Simulation summary

| crystal | space group | method | result |
|---|---|---|---|
| Ho1 Na1 O2 | R-3m, no. 166 | PBEsol | unit cell volume (hexagonal axes) 161.8 Å³; number of atoms in the cell 12 |
| O3 Sr1 Ti1 | R-3, no. 148 | HSE06 | unit cell volume (hexagonal axes) 396.4 Å³; number of formula units Z 6 |
| ZrAg2 | I4/mmm | HSE06 | volume of the unit cell (6 atoms) 113.6 Å³ |
| C3 Si12 Sn1 | I-4m2, no. 119 | LDA | unit cell volume (Z = 2) 521.1 Å³; volume per atom 16.28 Å³ |
| Pt1 Sc1 Sn1 | P6_3mc, no. 186 | PBEsol | volume of the unit cell 116.9 Å³; number of formula units Z 2; volume per atom 19.48 Å³ |
| B3 Ba5 F1 O9 | Cm, no. 8 | r2SCAN | volume of the unit cell 625.8 Å³; number of formula units Z 2 |
| Ag1 Cu1 Sn1 | I4/mmm, no. 139 | PBE | volume of the conventional unit cell (12 atoms) 228.4 Å³; volume per atom 19.03 Å³ |
| Hf3 S2 Se10 Zr3 | Cm, no. 8 | rev-vdW-DF2 | volume of the unit cell 885.2 Å³; number of atoms in the cell 36; volume per atom 24.59 Å³ |